Calculated properties

crystal & symmetry & method & result \\
\hline
Ag4ZnGa7 & P-3m1 & r2SCAN & zinc electric field gradient (V$_{zz}$) -4.13 ×10²¹ V/m²; Zn quadrupolar asymmetry parameter η$_{Q}$ 0.00; Zn quadrupolar coupling constant C$_{Q}$ (absolute value) 12.2 MHz; frequency of the uppermost Zn NQR line 3.65 MHz \\
YBiCu2O2S2 & P4mm & r2SCAN & yttrium electric field gradient (V$_{zz}$) 4.54 ×10²¹ V/m²; Y quadrupolar asymmetry parameter η$_{Q}$ 0.00; bismuth electric field gradient (V$_{zz}$) -17.3 ×10²¹ V/m²; Bi quadrupolar asymmetry parameter η$_{Q}$ 0.00; Bi quadrupolar coupling constant C$_{Q}$ (absolute value) 177 MHz; frequency of the uppermost Bi NQR line 29.5 MHz \\
hexagonal InGaO$_{3}$ & - & r2SCAN & indium electric field gradient (V$_{zz}$) 8.24 ×10²¹ V/m²; In quadrupolar asymmetry parameter η$_{Q}$ 0.00; In quadrupolar coupling constant C$_{Q}$ (absolute value) 154 MHz; frequency of the uppermost In NQR line 25.6 MHz; gallium electric field gradient (V$_{zz}$) -4.36 ×10²¹ V/m²; Ga quadrupolar asymmetry parameter η$_{Q}$ 0.00 \\
CaPdScO$_{4}$ & C2/c & r2SCAN & calcium electric field gradient (V$_{zz}$) 3.94 ×10²¹ V/m²; Ca quadrupolar asymmetry parameter η$_{Q}$ 0.53; Ca quadrupolar coupling constant C$_{Q}$ (absolute value) 3.89 MHz; frequency of the uppermost Ca NQR line 0.810 MHz; scandium electric field gradient (V$_{zz}$) -3.21 ×10²¹ V/m²; Sc quadrupolar asymmetry parameter η$_{Q}$ 0.76 \\
CaAl$_{2}$Br$_{8}$ & C2/m & r²SCAN+rVV10 & calcium electric field gradient (V$_{zz}$) -1.13 ×10²¹ V/m²; Ca quadrupolar asymmetry parameter η$_{Q}$ 0.47; Ca quadrupolar coupling constant C$_{Q}$ (absolute value) 1.12 MHz; frequency of the uppermost Ca NQR line 0.234 MHz; aluminum electric field gradient (V$_{zz}$) -1.35 ×10²¹ V/m²; Al quadrupolar asymmetry parameter η$_{Q}$ 0.27 \\
CaCoF$_{6}$ & R$\bar{3}$ & r²SCAN+U & calcium electric field gradient (V$_{zz}$) -0.21 ×10²¹ V/m²; Ca quadrupolar asymmetry parameter η$_{Q}$ 0.00; Ca quadrupolar coupling constant C$_{Q}$ (absolute value) 0.205 MHz; frequency of the uppermost Ca NQR line 0.044 MHz; cobalt electric field gradient (V$_{zz}$) 14.4 ×10²¹ V/m²; Co quadrupolar asymmetry parameter η$_{Q}$ 0.00 \\
Ca$_{2}$Zn & I4/mcm & r2SCAN & calcium electric field gradient (V$_{zz}$) 2.22 ×10²¹ V/m²; Ca quadrupolar asymmetry parameter η$_{Q}$ 0.32; Ca quadrupolar coupling constant C$_{Q}$ (absolute value) 2.19 MHz; frequency of the uppermost Ca NQR line 0.463 MHz; zinc electric field gradient (V$_{zz}$) 0.74 ×10²¹ V/m²; Zn quadrupolar asymmetry parameter η$_{Q}$ 0.00 \\
antiperovskite Nd$_{3}$InC & - & r2SCAN & indium electric field gradient (V$_{zz}$) 0.00 ×10²¹ V/m²; carbon electric field gradient (V$_{zz}$) 0.00 ×10²¹ V/m² \\
Ti$_{3}$Ir$_{2}$Ga$_{3}$ & P$\bar{6}$2m & r2SCAN & titanium electric field gradient (V$_{zz}$) 5.23 ×10²¹ V/m²; Ti quadrupolar asymmetry parameter η$_{Q}$ 0.53; Ti quadrupolar coupling constant C$_{Q}$ (absolute value) 31.2 MHz; frequency of the uppermost Ti NQR line 6.50 MHz; gallium electric field gradient (V$_{zz}$) -6.50 ×10²¹ V/m²; Ga quadrupolar asymmetry parameter η$_{Q}$ 0.16 \\
BaLaCuTe$_{2}$S & Cmcm & r²SCAN+rVV10 & tellurium electric field gradient (V$_{zz}$) 15.7 ×10²¹ V/m²; Te quadrupolar asymmetry parameter η$_{Q}$ 0.45; sulfur electric field gradient (V$_{zz}$) 6.85 ×10²¹ V/m²; S quadrupolar asymmetry parameter η$_{Q}$ 0.64; S quadrupolar coupling constant C$_{Q}$ (absolute value) 11.5 MHz; frequency of the uppermost S NQR line 6.12 MHz \\
C$_{9}$H$_{6}$BrNO & P2$_{1}$/c & r²SCAN+rVV10 & oxygen electric field gradient (V$_{zz}$) 16.9 ×10²¹ V/m²; O quadrupolar asymmetry parameter η$_{Q}$ 0.29; O quadrupolar coupling constant C$_{Q}$ (absolute value) 10.5 MHz; frequency of the uppermost O NQR line 3.09 MHz; nitrogen electric field gradient (V$_{zz}$) 12.0 ×10²¹ V/m²; N quadrupolar asymmetry parameter η$_{Q}$ 0.73 \\
Ba4InI2Br & P2/m & r²SCAN+rVV10 & indium electric field gradient (V$_{zz}$) 15.0 ×10²¹ V/m²; In quadrupolar asymmetry parameter η$_{Q}$ 0.22; In quadrupolar coupling constant C$_{Q}$ (absolute value) 279 MHz; frequency of the uppermost In NQR line 46.3 MHz; bromine electric field gradient (V$_{zz}$) -4.46 ×10²¹ V/m²; Br quadrupolar asymmetry parameter η$_{Q}$ 0.67 \\
SrMg$_{2}$Zn$_{2}$Si$_{2}$ & R$\bar{3}$m & r2SCAN & strontium electric field gradient (V$_{zz}$) -0.97 ×10²¹ V/m²; Sr quadrupolar asymmetry parameter η$_{Q}$ 0.00; Sr quadrupolar coupling constant C$_{Q}$ (absolute value) 7.17 MHz; frequency of the uppermost Sr NQR line 1.19 MHz; magnesium electric field gradient (V$_{zz}$) -0.20 ×10²¹ V/m²; Mg quadrupolar asymmetry parameter η$_{Q}$ 0.00 \\
Y3HgCd3Ga2 & P-62m & r2SCAN & yttrium electric field gradient (V$_{zz}$) -4.60 ×10²¹ V/m²; Y quadrupolar asymmetry parameter η$_{Q}$ 0.58; cadmium electric field gradient (V$_{zz}$) 3.35 ×10²¹ V/m²; Cd quadrupolar asymmetry parameter η$_{Q}$ 0.35; gallium electric field gradient (V$_{zz}$) -6.20 ×10²¹ V/m²; Ga quadrupolar asymmetry parameter η$_{Q}$ 0.00 \\
Zr$_{2}$Ni$_{2}$In & P4/mbm & r2SCAN & zirconium electric field gradient (V$_{zz}$) 5.97 ×10²¹ V/m²; Zr quadrupolar asymmetry parameter η$_{Q}$ 0.59; Zr quadrupolar coupling constant C$_{Q}$ (absolute value) 25.4 MHz; frequency of the uppermost Zr NQR line 7.19 MHz; nickel electric field gradient (V$_{zz}$) 4.99 ×10²¹ V/m²; Ni quadrupolar asymmetry parameter η$_{Q}$ 0.65 \\
Ba$_{3}$Mn$_{2}$HfO$_{9}$ & P6$_{3}$/mmc & r²SCAN+U & manganese electric field gradient (V$_{zz}$) -0.69 ×10²¹ V/m²; Mn quadrupolar asymmetry parameter η$_{Q}$ 0.00; Mn quadrupolar coupling constant C$_{Q}$ (absolute value) 5.52 MHz; frequency of the uppermost Mn NQR line 1.66 MHz; hafnium electric field gradient (V$_{zz}$) 4.31 ×10²¹ V/m²; Hf quadrupolar asymmetry parameter η$_{Q}$ 0.00 \\
Y$_{5}$Ta$_{2}$O$_{12}$ & C2/m & r2SCAN & tantalum electric field gradient (V$_{zz}$) -19.2 ×10²¹ V/m²; Ta quadrupolar asymmetry parameter η$_{Q}$ 0.18; Ta quadrupolar coupling constant C$_{Q}$ (absolute value) 1472 MHz; frequency of the uppermost Ta NQR line 314 MHz \\
AgCoS$_{2}$ & R3m & r2SCAN & silver electric field gradient (V$_{zz}$) -11.6 ×10²¹ V/m²; Ag quadrupolar asymmetry parameter η$_{Q}$ 0.00; cobalt electric field gradient (V$_{zz}$) 2.82 ×10²¹ V/m²; Co quadrupolar asymmetry parameter η$_{Q}$ 0.00; Co quadrupolar coupling constant C$_{Q}$ (absolute value) 28.6 MHz; frequency of the uppermost Co NQR line 6.13 MHz \\
Ba6AgP2 & P-31m & r²SCAN+rVV10 & barium electric field gradient (V$_{zz}$) 13.5 ×10²¹ V/m²; Ba quadrupolar coupling constant C$_{Q}$ (absolute value) 76.9 MHz; frequency of the uppermost Ba NQR line 39.9 MHz \\
HfZrBi4 & I422 & r²SCAN+rVV10 & hafnium electric field gradient (V$_{zz}$) -11.5 ×10²¹ V/m²; Hf quadrupolar asymmetry parameter η$_{Q}$ 0.00; Hf quadrupolar coupling constant C$_{Q}$ (absolute value) 934 MHz; frequency of the uppermost Hf NQR line 200 MHz; zirconium electric field gradient (V$_{zz}$) -4.77 ×10²¹ V/m²; Zr quadrupolar asymmetry parameter η$_{Q}$ 0.00 \\
HfZrAg$_{3}$ & P4/nmm & r2SCAN & hafnium electric field gradient (V$_{zz}$) 13.6 ×10²¹ V/m²; Hf quadrupolar asymmetry parameter η$_{Q}$ 0.00; Hf quadrupolar coupling constant C$_{Q}$ (absolute value) 1106 MHz; frequency of the uppermost Hf NQR line 237 MHz; zirconium electric field gradient (V$_{zz}$) 4.90 ×10²¹ V/m²; Zr quadrupolar asymmetry parameter η$_{Q}$ 0.00 \\
Y$_{3}$Ni$_{2}$IrIn$_{3}$ & P$\bar{6}$2m & r2SCAN & indium electric field gradient (V$_{zz}$) -1.15 ×10²¹ V/m²; In quadrupolar coupling constant C$_{Q}$ (absolute value) 21.4 MHz; frequency of the uppermost In NQR line 3.57 MHz \\
LiLaIn$_{2}$Cl$_{6}$ & C2/m & r²SCAN+rVV10 & lithium electric field gradient (V$_{zz}$) -0.03 ×10²¹ V/m²; Li quadrupolar asymmetry parameter η$_{Q}$ 0.57; Li quadrupolar coupling constant C$_{Q}$ (absolute value) 0.029 MHz; frequency of the uppermost Li NQR line 0.016 MHz; lanthanum electric field gradient (V$_{zz}$) 6.61 ×10²¹ V/m²; La quadrupolar asymmetry parameter η$_{Q}$ 0.84 \\
Co$_{3}$Al$_{3}$Si & R$\bar{3}$m & r2SCAN & cobalt electric field gradient (V$_{zz}$) -2.07 ×10²¹ V/m²; Co quadrupolar asymmetry parameter η$_{Q}$ 0.95; Co quadrupolar coupling constant C$_{Q}$ (absolute value) 21.0 MHz; frequency of the uppermost Co NQR line 4.07 MHz; aluminum electric field gradient (V$_{zz}$) 3.28 ×10²¹ V/m²; Al quadrupolar asymmetry parameter η$_{Q}$ 0.50 \\
C$_{8}$H$_{5}$ClN$_{2}$O$_{6}$ & P$\bar{1}$ & r²SCAN+rVV10 & chlorine electric field gradient (V$_{zz}$) 38.4 ×10²¹ V/m²; Cl quadrupolar asymmetry parameter η$_{Q}$ 0.23; Cl quadrupolar coupling constant C$_{Q}$ (absolute value) 75.8 MHz; frequency of the uppermost Cl NQR line 38.2 MHz \\
BaFe$_{3}$As$_{3}$ & P2$_{1}$/m & r2SCAN & barium electric field gradient (V$_{zz}$) 5.50 ×10²¹ V/m²; Ba quadrupolar asymmetry parameter η$_{Q}$ 0.59; Ba quadrupolar coupling constant C$_{Q}$ (absolute value) 31.4 MHz; frequency of the uppermost Ba NQR line 16.6 MHz \\
YIrSi$_{3}$ & I4mm & r2SCAN & yttrium electric field gradient (V$_{zz}$) 2.25 ×10²¹ V/m²; Y quadrupolar asymmetry parameter η$_{Q}$ 0.00 \\
Rb$_{3}$AcSb$_{2}$Se$_{6}$ & C2/m & r²SCAN+rVV10 & actinium electric field gradient (V$_{zz}$) 15.4 ×10²¹ V/m²; Ac quadrupolar asymmetry parameter η$_{Q}$ 0.05; antimony electric field gradient (V$_{zz}$) -1.28 ×10²¹ V/m²; Sb quadrupolar asymmetry parameter η$_{Q}$ 0.02; Sb quadrupolar coupling constant C$_{Q}$ (absolute value) 16.8 MHz; frequency of the uppermost Sb NQR line 5.04 MHz \\
Sc$_{6}$OsO$_{12}$ & R$\bar{3}$ & r2SCAN & scandium electric field gradient (V$_{zz}$) -5.79 ×10²¹ V/m²; Sc quadrupolar asymmetry parameter η$_{Q}$ 0.50; Sc quadrupolar coupling constant C$_{Q}$ (absolute value) 30.8 MHz; frequency of the uppermost Sc NQR line 6.43 MHz \\
ordered Mg$_{0.5}$Zn$_{0.5}$Zr$_{3}$ & Pm$\bar{3}$ & r2SCAN & magnesium electric field gradient (V$_{zz}$) 0.00 ×10²¹ V/m²; zirconium electric field gradient (V$_{zz}$) 12.7 ×10²¹ V/m²; Zr quadrupolar asymmetry parameter η$_{Q}$ 0.01; Zr quadrupolar coupling constant C$_{Q}$ (absolute value) 53.9 MHz; frequency of the uppermost Zr NQR line 16.2 MHz; zinc electric field gradient (V$_{zz}$) 0.00 ×10²¹ V/m² \\
alpha-Cu$_{2}$P$_{2}$O$_{7}$ & - & r2SCAN & copper electric field gradient (V$_{zz}$) -16.7 ×10²¹ V/m²; Cu quadrupolar asymmetry parameter η$_{Q}$ 0.34; Cu quadrupolar coupling constant C$_{Q}$ (absolute value) 89.0 MHz; frequency of the uppermost Cu NQR line 45.3 MHz; phosphorus electric field gradient (V$_{zz}$) 5.73 ×10²¹ V/m²; P quadrupolar asymmetry parameter η$_{Q}$ 0.36 \\
LiRh$_{3}$Cd$_{4}$ & I4/mmm & r2SCAN & lithium electric field gradient (V$_{zz}$) 0.00 ×10²¹ V/m²; cadmium electric field gradient (V$_{zz}$) -5.02 ×10²¹ V/m²; Cd quadrupolar asymmetry parameter η$_{Q}$ 0.87 \\